r2SCAN+U predicts that barium cobalt scandium oxide (Ba3CoScO6) in R-3c (at 600 K) has a frequency below which heat is carried (50%) of 71 cm-1 and a frequency below which heat is carried (90%) of 314 cm-1.